Calculations on niobium indium carbide MAX phase in P6_3/mmc with r²SCAN yield a phonon-limited resistivity along the most conductive direction at 300 K of 19.94 μΩ-cm.